| crystal | space group | method | width of the energy window containing the central 80% of the filled copper d-orbital weight [eV] |
|---|---|---|---|
| half-Heusler MgCuBi | F-43m | r2SCAN | 1.38 |